DFT results

Within DFT-r2SCAN, tetragonal Ir4ThNa2Si4 (space group I4/mmm) (remark: the magnetic order is undecided) is found to have a magnetic moment of 0.10 μB per atom.
HfZr2Bi3 (space group Cmcm) was studied in r²SCAN+rVV10, where its permittivity at 633 nm (ε1) equals 7.5 and its permittivity at 633 nm (ε2) equals 22.
The (100) surface of HfVO4 (space group C2/m) (6.0 Å film) was studied in DFT-r2SCAN, where its surface energy equals 0.68 J/m².
Within DFT-r2SCAN, orthorhombic Zr2Hf3Mg2 (space group Cmmm) is found to have a formation energy of 0.06 eV per atom.